Calculated properties

PBEsol+DMFT run on Cu₂MoSe₄ [Aem2] finished: largest lasting moment of a d shell in the paramagnet = 0.322 μB, largest instantaneous moment of a d shell = 1.814 μB, mass enhancement of the quasiparticles = 1.190
PBEsol+DMFT run on IrPdCuAl [F4̄3m] finished: largest lasting moment of a d shell in the paramagnet = 0.000 μB, largest instantaneous moment of a d shell = 0.702 μB, mass enhancement of the quasiparticles = 1.007